The Al_Hf-Sc_Hf complex in monoclinic HfO2 (P21/c) was studied in r2SCAN, where its lowest total energy found for defects 4.54 Å apart minus that of the nearest pair in the -2 charge state equals 0.03 eV.